crystal; space group; system; method; remark; result
hexagonal Cs₅CdNi₄F₁₅; P6₃/mmc; -; r²SCAN+U; -; "average QTAIM charge of Cs 0.93 e; average QTAIM charge of Cd 1.51 e; average QTAIM charge of Ni 1.46 e; average QTAIM charge of F -0.80 e"
amorphous Ge38Se57S5; -; -; r²SCAN with HSE06's shift; a learned potential made the glass; refractive index (1550 nm) 2.680
orthorhombic TaPt₅; Cmmm; -; r²SCAN; -; "average Bader volume of Ta 11.4 Å^3; average Bader volume of Pt 16.4 Å^3"
orthorhombic TaNbSi; Fmmm; -; LDA; -; DOS within ~0.2 eV of E_F 0.629 states/eV per atom
hexagonal close-packed Rh; -; at 12 GPa; r²SCAN; -; ρ_0 × λ (∥ c) 2.622 10⁻¹⁶ Ω m²
monoclinic BiTeO₄; Cc; -; PBEsol; -; mean atomic volume 13.9 Å³ per atom
orthorhombic ordered ZrS₀.₅Se₁.₅; Pmn2₁; freestanding sheet, 2 layers; rVV10; -; cleavage energy E_cl 0.38 J m-2
tetragonal WPt₄; I4/m; -; LDA; -; formation energy from the elements -0.29 eV atom⁻¹
SrAgZnSi2; I-4m2; -; r²SCAN; -; "strontium 4d density of states at the Fermi energy per eV per strontium atom 0.24; silver 4d density of states at the Fermi energy per eV per silver atom 0.063; zinc 3d density of states at the Fermi energy per eV per zinc atom 0.010; silicon 3p density of states at the Fermi energy per eV per silicon atom 0.30"
rhombohedral NiBr₂(0001) covered by tetragonal LuVO₄(100); -; -; r²SCAN+rVV10 with HSE06 band edges; -; "valence band lineup (LuVO₄ measured from NiBr₂) -1.31 eV; conduction band lineup (LuVO₄ measured from NiBr₂) -0.17 eV"
tetragonal VCo₃Al₂; P4/mmm; -; r²SCAN; -; lowest zone-center optical phonon frequency (negative if imaginary) 153.1 cm⁻¹
TiAs; P63/mmc; +1.5% uniaxial strain along [11-20]; HSE06; -; mean atomic volume 17.0 Å³ per atom